[r2SCAN] CuMnSnSe4 (Imma, No. 74): bulk modulus = 67 GPa
[r2SCAN] Ba2NiP3 (P21/c, No. 14): enthalpy of formation = -1.01 eV atom⁻¹
[MACE-MPA-0 (machine-learned potential)] Ag4OSe (P4mm, No. 99): bulk modulus = 26 GPa
[PBEsol] PbPdO2 (Imma, No. 74), neutral O-site vacancy, supercell size: 32 atoms (remark: doubtful: the average over energy may be far from the value at the Fermi level itself, and can even change the other way): density of states N(E) averaged over approximately E_F ± 0.4 eV = 0.145 states/eV per atom
[r2SCAN] La2Sc3Si4 (P21/c, No. 14): average Bader charge of La = 1.32 e, average Bader charge of Sc = 1.48 e, average Bader charge of Si = -1.77 e
[PBEsol] Ni31Si12 (P321, No. 150): shear modulus G = 75 GPa, elastic modulus (E) = 203 GPa [expt.: Ni31Si12 (P321): Young's modulus 177 GPa (average for polycrystalline thin film)]
[r2SCAN] Ni13Au3 (Amm2, No. 38): enthalpy of formation = 0.10 eV atom⁻¹
[r2SCAN] YRhSi3 (I4mm, No. 107): unscreened intraband plasma energy = 4.42 eV, minimum unscreened plasma energy over polarizations = 4.08 eV, lowest plasmon energy = 17.54 eV, plasmonic figure of merit −ε′/ε″ at 633 nm = 0.01, solar-weighted absorptance of an optically thick sample = 42 %, visible transmittance T_vis at a film thickness of 10 nm = 21 %
[r2SCAN] Ca5Ag2Ga (I4/mcm, No. 140): volume per atom = 29.2 Å³/atom
[OFR2] CuSe (C2/m): computed band gap = 0.00 eV
[r2SCAN] Mn3HgS2Se2 (R3m, No. 160) (remark: not the ground state): lowest optical-branch frequency at the BZ center (negative for an imaginary mode) = 24.21 cm-1
[r2SCAN] Sc2RhPt (P4/mmm): L* (CIELAB colour) = 73, a* = 10, b* value = 25, chroma C* = 27
[r2SCAN shifted to the HSE06 gap] Ra2CaSeO6 (Fm-3m, No. 225): long-wavelength refractive index = 1.94, electronic dielectric constant = 3.78, n(589 nm) = 1.97, Abbe no. = 44, absorption threshold for vertical transitions at α = 1 μm⁻¹ = 4.39 eV, computed energy difference ΔE (absorption onset minus band gap) = 0.49 eV
[r2SCAN+SOC] In2S3 (I41/amd, No. 141): intrinsic a-axis conductivity normalised by the relaxation time τ at 900 K = 0.0019 ×10¹⁸ per Ω m s, σ_cc/τ at zero doping and T = 900 K = 0.0014 ×10¹⁸ per Ω m s
[r2SCAN+rVV10] hexagonal Ru(0001)/tetragonal BaWO4(101) junction (remark: this method failed a lab check: work of separation): separation work = 0.641 J/m2
[r2SCAN] AgBi3O4Cl2 (Amm2, No. 38): Ag 4d orbital occupancy per atom = 9.9, normalized first moment of the occupied Ag 4d projected density of states about the VBM = -1.33 eV, Bi 6s orbital occupancy per atom = 1.7, normalized first moment of the occupied Bi 6s projected density of states about the VBM = -8.58 eV, Bi 6p orbital occupancy per atom = 1.4, normalized first moment of the occupied Bi 6p projected density of states about the VBM = -3.64 eV
[r2SCAN] Ba2AcIrO6 (C2/m): ⟨V_Bader⟩(Ba) = 24.0 Å3, ⟨V_Bader⟩(Ac) = 20.3 Å3, ⟨V_Bader⟩(Ir) = 11.3 Å3, ⟨V_Bader⟩(O) = 14.0 Å3
[r2SCAN+rVV10] K2USnTe4 (P2/m, No. 10): magnitude of m_s(U) with SOC = 2.05 μB
[r2SCAN] Sn3Ge3Si (Cm, No. 8), substitutional As impurity at the Sn site (site 5 of 6), substituted fraction x = 1/18: computed E_LUMO − E_HOMO = 0.000 eV
[HSE06] A15 Nb3Sn (Pm-3n, No. 223), substitutional Co impurity at the Sn site, substituted fraction x = 1/8: density of states N(E) averaged over approximately E_F ± 0.4 eV = 0.857 states/eV per atom
[r2SCAN with HSE06 band edges] baghdadite (Ca3ZrSi2O9), substitutional Co impurity at the Zr site, in the growth regime where the defect forms most readily: defect formation energy at the valence band maximum (q = 0) = 2.06 eV, defect formation energy at the valence band maximum (q = -1) = 4.02 eV, defect formation energy at the valence band maximum (q = -2) = 7.71 eV
[HSE06+SOC] CuMg2InSe4 (Cm, No. 8): number density of carriers of each sign without doping at 600 K = 1.5e+15 cm⁻³, number density of carriers of each sign without doping at 900 K = 7.9e+16 cm⁻³
[r2SCAN] Bi2HgNpO8 (Cmmm, No. 65): (ρλ)_max (worst transport axis) = 63.7 ×10⁻¹⁶ Ω m²
[r2SCAN with HSE06 band edges] Ba3As2P4O16 (C2/c, No. 15), substitutional Ge impurity at the As site: PL FWHM (300 K, electron capture, initial charge 0) = 0.90 eV